Computed values

BiSb3In4O12 (Pm) by HSE06 => enthalpy of mixing ΔH_mix from the Pnma end members BiInO₃ and SbInO₃ 3.439 meV per atom